Calculated properties

- tetragonal HfMnGe in I4/mmm: r2SCAN Hf 5d orbital occupancy per atom 3.2, Hf 5d-band center vs. E<sub>F</sub> (occupied states) -2.41 eV, Mn 3d orbital occupancy per atom 5.6, Mn 3d-band center vs. E<sub>F</sub> (occupied states) -3.14 eV, Ge 4s orbital occupancy per atom 1.3, Ge 4s-band center vs. E<sub>F</sub> (occupied states) -9.53 eV
- monoclinic Ba<sub>4</sub>As<sub>2</sub>IBr in P2/m: r2SCAN+rVV10 I 5p orbital occupancy per atom 5.7, centroid of the occupied I 5p PDOS (E<sub>VBM</sub> = 0) -3.73 eV, Br 4p orbital occupancy per atom 5.8, centroid of the occupied Br 4p PDOS (E<sub>VBM</sub> = 0) -4.03 eV
- monoclinic C<sub>15</sub>H<sub>12</sub>N<sub>2</sub>O<sub>2</sub> in P2<sub>1</sub>: r2SCAN+rVV10 C 2p orbital occupancy per atom 2.8, centroid of the occupied C 2p PDOS (E<sub>VBM</sub> = 0) -5.21 eV, H 1s orbital occupancy per atom 0.7, centroid of the occupied H 1s PDOS (E<sub>VBM</sub> = 0) -6.06 eV, O 2p orbital occupancy per atom 4.4, centroid of the occupied O 2p PDOS (E<sub>VBM</sub> = 0) -4.18 eV
- Ba2Co(AsO4)2 in P-1: r2SCAN+U As 4p orbital occupancy per atom 1.2, centroid of the occupied As 4p PDOS (E<sub>VBM</sub> = 0) -4.87 eV, O 2p orbital occupancy per atom 5.1, centroid of the occupied O 2p PDOS (E<sub>VBM</sub> = 0) -2.63 eV
- orthorhombic La<sub>3</sub>BiS<sub>6</sub> in Cmc2<sub>1</sub>: r2SCAN+rVV10 La 5d orbital occupancy per atom 1.7, La 4f orbital occupancy per atom 0.2, centroid of the occupied La 4f PDOS (E<sub>VBM</sub> = 0) -1.17 eV, Bi 6s orbital occupancy per atom 1.9, centroid of the occupied Bi 6s PDOS (E<sub>VBM</sub> = 0) -9.93 eV, Bi 6p orbital occupancy per atom 2.2
- orthorhombic ordered In<sub>0.1875</sub>Ga<sub>0.8125</sub> in Pmm2: r2SCAN Ga 4p orbital occupancy per atom 1.9, Ga 4p-band center vs. E<sub>F</sub> (occupied states) -3.96 eV
- monoclinic Cu<sub>2</sub>Au<sub>8</sub>Ga in C2/m: r2SCAN Ga 4p orbital occupancy per atom 2.4, Ga 4p-band center vs. E<sub>F</sub> (occupied states) -4.40 eV
- tetragonal V<sub>2</sub>Zn<sub>3</sub> in I4/mmm: r2SCAN V 3d orbital occupancy per atom 4.2, V 3d-band center vs. E<sub>F</sub> (occupied states) -1.45 eV, Zn 3d orbital occupancy per atom 10, Zn 3d-band center vs. E<sub>F</sub> (occupied states) -7.48 eV
- monoclinic BaRhZn<sub>3</sub> in C2/m: r2SCAN Ba 5p orbital occupancy per atom 6.0, Ba 5p-band center vs. E<sub>F</sub> (occupied states) -14.03 eV, Rh 4d orbital occupancy per atom 8.9, Rh 4d-band center vs. E<sub>F</sub> (occupied states) -2.23 eV, Zn 3d orbital occupancy per atom 10, Zn 3d-band center vs. E<sub>F</sub> (occupied states) -7.41 eV
- Ba4Mg3Zn2 in C2/m: r2SCAN Ba 5p orbital occupancy per atom 6.0, Ba 5p-band center vs. E<sub>F</sub> (occupied states) -14.41 eV, Zn 3d orbital occupancy per atom 10, Zn 3d-band center vs. E<sub>F</sub> (occupied states) -7.24 eV
- triclinic NiCu<sub>7</sub>Zn<sub>4</sub> in P-1: r2SCAN Ni 3d orbital occupancy per atom 9.0, Ni 3d-band center vs. E<sub>F</sub> (occupied states) -1.48 eV, Cu 3d orbital occupancy per atom 9.8, Cu 3d-band center vs. E<sub>F</sub> (occupied states) -3.21 eV, Zn 3d orbital occupancy per atom 10, Zn 3d-band center vs. E<sub>F</sub> (occupied states) -7.77 eV
- orthorhombic Hf<sub>2</sub>Co<sub>3</sub>Ni<sub>4</sub> in Fmmm: r2SCAN Hf 5d orbital occupancy per atom 3.2, Hf 5d-band center vs. E<sub>F</sub> (occupied states) -2.79 eV, Co 3d orbital occupancy per atom 7.8, Co 3d-band center vs. E<sub>F</sub> (occupied states) -2.64 eV, Ni 3d orbital occupancy per atom 8.8, Ni 3d-band center vs. E<sub>F</sub> (occupied states) -1.85 eV
- orthorhombic C<sub>12</sub>H<sub>12</sub>ErNaO<sub>12</sub> in C222<sub>1</sub>: r2SCAN+rVV10 Er 5d orbital occupancy per atom 1.2, centroid of the occupied Er 5d PDOS (E<sub>VBM</sub> = 0) -4.24 eV, H 1s orbital occupancy per atom 0.5, centroid of the occupied H 1s PDOS (E<sub>VBM</sub> = 0) -5.91 eV, C 2p orbital occupancy per atom 2.4, centroid of the occupied C 2p PDOS (E<sub>VBM</sub> = 0) -4.97 eV
- Y2Rh3Si in R-3m: r2SCAN Y 4d orbital occupancy per atom 2.0, Y 4d-band center vs. E<sub>F</sub> (occupied states) -2.72 eV, Rh 4d orbital occupancy per atom 8.4, Rh 4d-band center vs. E<sub>F</sub> (occupied states) -2.70 eV, Si 3p orbital occupancy per atom 2.8, Si 3p-band center vs. E<sub>F</sub> (occupied states) -3.84 eV
- KMnBr4 in P-1: r2SCAN+U+rVV10 K 3p orbital occupancy per atom 6.0, centroid of the occupied K 3p PDOS (E<sub>VBM</sub> = 0) -12.36 eV, Mn 3d orbital occupancy per atom 5.1, centroid of the occupied Mn 3d PDOS (E<sub>VBM</sub> = 0) -3.73 eV, Br 4p orbital occupancy per atom 5.5, centroid of the occupied Br 4p PDOS (E<sub>VBM</sub> = 0) -1.68 eV
- orthorhombic Cu<sub>5</sub>Au<sub>6</sub>As in Immm: r2SCAN As 4p orbital occupancy per atom 3.8, As 4p-band center vs. E<sub>F</sub> (occupied states) -4.14 eV
- BiCoS in P213: r2SCAN Bi 6s orbital occupancy per atom 1.8, centroid of the occupied Bi 6s PDOS (E<sub>VBM</sub> = 0) -10.82 eV, Bi 6p orbital occupancy per atom 2.9, centroid of the occupied Bi 6p PDOS (E<sub>VBM</sub> = 0) -3.29 eV, Co 3d orbital occupancy per atom 7.9, centroid of the occupied Co 3d PDOS (E<sub>VBM</sub> = 0) -1.41 eV
- trigonal Ag<sub>3</sub>In<sub>2</sub>SbSe<sub>6</sub> in P-3m1: r2SCAN Ag 4d orbital occupancy per atom 9.8, Ag 4d-band center vs. E<sub>F</sub> (occupied states) -3.68 eV, In 5s orbital occupancy per atom 1.1, In 5s-band center vs. E<sub>F</sub> (occupied states) -5.71 eV, In 5p orbital occupancy per atom 1.5, Sb 5s orbital occupancy per atom 1.9
- EuPdZn in Pnma: r2SCAN Eu 5d orbital occupancy per atom 1.9, Eu 5d-band center vs. E<sub>F</sub> (occupied states) -2.58 eV, Eu 4f orbital occupancy per atom 6.8, Eu 4f-band center vs. E<sub>F</sub> (occupied states) -0.40 eV, Pd 4d orbital occupancy per atom 9.4, Pd 4d-band center vs. E<sub>F</sub> (occupied states) -3.13 eV
- tetragonal LaNi<sub>2</sub>Cu<sub>9</sub> in I4<sub>1</sub>/amd: r2SCAN La 5d orbital occupancy per atom 2.4, La 5d-band center vs. E<sub>F</sub> (occupied states) -2.96 eV, La 4f orbital occupancy per atom 0.2, La 4f-band center vs. E<sub>F</sub> (occupied states) -2.43 eV, Ni 3d orbital occupancy per atom 9.0, Ni 3d-band center vs. E<sub>F</sub> (occupied states) -1.53 eV
- rhombohedral CeMgPN in R-3m: r2SCAN Ce 5d orbital occupancy per atom 2.0, centroid of the occupied Ce 5d PDOS (E<sub>VBM</sub> = 0) -2.83 eV, Ce 4f orbital occupancy per atom 1.0, centroid of the occupied Ce 4f PDOS (E<sub>VBM</sub> = 0) -1.02 eV, P 3p orbital occupancy per atom 4.6, centroid of the occupied P 3p PDOS (E<sub>VBM</sub> = 0) -1.69 eV
- orthorhombic Mg<sub>5</sub>RhPt<sub>6</sub> in Immm: r2SCAN Rh 4d orbital occupancy per atom 8.5, Rh 4d-band center vs. E<sub>F</sub> (occupied states) -2.00 eV, Pt 5d orbital occupancy per atom 9.3, Pt 5d-band center vs. E<sub>F</sub> (occupied states) -3.17 eV
- orthorhombic Sc<sub>6</sub>GaSi<sub>2</sub> in Immm: r2SCAN Si 3p orbital occupancy per atom 3.3, Si 3p-band center vs. E<sub>F</sub> (occupied states) -2.91 eV
- rhombohedral NaNpI<sub>6</sub> in R-3: r2SCAN+U Np 6d orbital occupancy per atom 2.4, Np 5f orbital occupancy per atom 3.9, centroid of the occupied Np 5f PDOS (E<sub>VBM</sub> = 0) -1.31 eV, I 5p orbital occupancy per atom 5.2, centroid of the occupied I 5p PDOS (E<sub>VBM</sub> = 0) -1.19 eV